Compound, Space group, System, Method, Remark, Result
barium chlorate, Fdd2, -, r2SCAN meta-GGA, -, powder SHG coefficient 0.30 pm/V; maximum SHG coefficient d for parallel pump and harmonic polarizations 0.70 pm/V; Miller coefficient 0.084 pm/V
BaSeF, Cmce, -, r2SCAN meta-GGA, -, magnetic moment per atom 0.00 μB per atom
ullmannite-type IrSbSe, -, -, HSE06 hybrid DFT, -, calculated band-gap energy 1.92 eV
L-Mg2NF, -, substitutional vanadium impurity at the magnesium site, DD-RSH-CAM, -, E(0/-1) - E_VBM 4.44 eV
YbNiIr, Imma, -, r2SCAN meta-GGA, -, interband imaginary permittivity ε″ at 0.5 eV 105; interband imaginary permittivity ε″ at 0.75 eV 66; interband imaginary permittivity ε″ at 1 eV 52; interband imaginary permittivity ε″ at 1.25 eV 40; interband imaginary permittivity ε″ at 1.5 eV 35; interband imaginary permittivity ε″ at 2 eV 19
ilmenite-type MnSnO3, R-3, at 600 K, r2SCAN+U, -, lattice contribution to the thermal conductivity 4.0 W/m·K; κ_lat without phonon-isotope scattering 4.0 W/m·K; phonon thermal conductivity for a grain size of 100 nm 3.0 W/m·K; thermal diffusivity α (lattice only) 1.3 mm²/s; CV 3.20 MJ/(m³ K); heat-capacity-weighted mean anharmonic linewidth relative to frequency (%) 4.3
ZrSiO4, I41/amd, Al on Si's site next to N on O's site, HSE06 hybrid DFT, -, total magnetic moment in charge state +3 1 μB; total magnetic moment in charge state -1 1 μB; total magnetic moment in charge state -2 0 μB
orthorhombic silicon diphosphide, Pnma, -, r2SCAN+D3(BJ), doubtful, electron effective mass 0.34 m_e
chromium monogermanide, P2_13, ε_biax = +1% in the (001) plane, DFT (PBEsol), -, minimum optical phonon frequency ω_min at the Γ point (imaginary modes negative) 130.5 cm^-1
Cu2MgTe3, P2_1/m, -, r2SCAN+rVV10, -, "real part ε1 of the complex permittivity for 633 nm light 3.2; optical dielectric constant (imaginary part, 633 nm) 1.1"
HfTi3Cu2, P4mm, -, r2SCAN meta-GGA, -, compression modulus 131 GPa
"rhombohedral NaHoS2(0001) with a rhombohedral NaYS2(0001) overlayer, coincidence cell 3", -, -, r2SCAN+rVV10, -, work of separation (WoS) 1.40 J m-2; d_min (film–substrate) 2.88 angstrom; interface dipole barrier -0.0405 eV